First-principles data

1. Ba2SbZnN (P4/mmm): GGA-PBEsol volume of the conventional unit cell (5 atoms) 136.9 Å³
2. IrAgAuZn6 (Cm): GGA-PBEsol conventional cell volume (Z = 2) 257.3 Å³, volume per atom 14.29 Å³
3. Hf3RuIn2 (P4/mmm): GGA-PBEsol unit-cell volume (6 atoms) 117.8 Å³, volume per atom 19.64 Å³
4. Cs2Cu2MgI3Br3 (P2_1/m): r²SCAN+rVV10 unit cell volume 733.5 Å³, number of atoms in the cell 22
5. Ta4Rh (I4/m): GGA-PBEsol cell volume V 168.3 Å³, number of atoms in the cell 10
6. Li6Zr4S11 (P-1): r²SCAN unit cell volume 394.6 Å³, number of formula units Z 1
7. body-centered cubic niobium: GFN1-xTB (tight binding) unit cell volume 38.22 Å³, number of atoms in the cell 2
8. VIrO4 (Cmmm): PET-OMat-S (machine-learned potential) cell volume 128.6 Å³, number of atoms in the cell 12
9. Pd2AgHg (Pmmm): r²SCAN unit cell volume (Z = 1) 67.12 Å³
10. RhZn2In (I-4m2): LDA volume of the conventional unit cell (Z = 2) 117.4 Å³, volume per atom 14.68 Å³
11. FeSb2 (iron diantimonide) (Pnnm): GGA-PBEsol cell volume V 115.8 Å³, number of formula units Z 2
12. YHfAs2 (R-3m): r²SCAN volume of the unit cell (hexagonal axes) 262.3 Å³, number of formula units Z 3